Calculated properties

[r²SCAN] Pd3RhTe2 (Ibam, No. 72): perceptual lightness L* = 77, CIE 1976 a* coordinate = 4, yellowness (b*) = 7, C* value in CIELAB color space = 8
[PET-OMat-S (machine-learned potential)] Se2TlYb (P63/mmc, No. 194): bulk modulus = 40 GPa
[r²SCAN] ordered TiSb0.25As0.5P0.25 (P-3m1, No. 164): average Bader volume of Ti = 10.6 Å³, average Bader volume of Sb = 29.4 Å³, average Bader volume of As = 24.8 Å³, average Bader volume of P = 22.2 Å³
[r²SCAN] LaNaO8Se2 (P-1, No. 2): nearest-neighbour bond length d(Se–O) = 1.64 Å, nearest-neighbour bond length d(La–O) = 2.41 Å, nearest-neighbour bond length d(Na–O) = 2.42 Å